When intermetallic CaMn3Cu2 (No. 191) is calculated with r2SCAN meta-GGA, the unit cell volume is 103.4 Å³, the number of formula units Z is 1 and the volume per atom is 17.24 Å³. When HfFe5 (F-43m) is calculated with r2SCAN meta-GGA, the volume of the conventional unit cell is 319.8 Å³, the number of atoms in the cell is 24 and the volume per atom is 13.32 Å³.